First-principles data

ordered Hf0.25Zr0.75S0.75Se1.25 [Cm], +3% shear, axes [010] and [100]
functional: rev-vdW-DF2
E(ε) − E(0): 0.821 meV per atom
shear stress τ: 0.371 GPa

chalcopyrite InCuSe2, +5.4% shear, axes [001] and [100]
functional: PBEsol
E(ε) − E(0): 6.975 meV per atom
shear stress τ: 1.726 GPa

ScLuTe2BrCl [Pmm2], (001) plane strained biaxially by -3%
functional: r2SCAN+D3(BJ)
E(ε) − E(0): 19.30 meV per atom
avg. in-plane stress (+ = tension): -3.524 GPa

GaAl4NP4 [Imm2], ε_[001] = +2%, uniaxial
functional: GFN1-xTB (tight binding)
E(ε) − E(0): 1.649 meV per atom
applied uniaxial stress (σ > 0 for tension): 1.364 GPa

body-centered cubic Ba, (001) plane strained biaxially by +1.5%
functional: PET-OMat-S (machine-learned potential)
E(ε) − E(0): 0.693 meV per atom
avg. in-plane stress (+ = tension): 0.127 GPa

Al2InP2As [I-4m2], (110) plane strained biaxially by -1.5%
functional: MACE-MPA-0 (machine-learned potential)
E(ε) − E(0): 3.213 meV per atom
avg. in-plane stress (+ = tension): -1.475 GPa

rock-salt CdO, uniaxially strained by +2.25% along [001], zero transverse strain
functional: PBEsol
E(ε) − E(0): 3.780 meV per atom
applied uniaxial stress (σ > 0 for tension): 4.245 GPa

intermetallic Ta3Ni4 [I4/mmm], ε_[100] = +2%, uniaxial
functional: EAM (force field)
E(ε) − E(0): -0.840 meV per atom
applied uniaxial stress (σ > 0 for tension): -0.939 GPa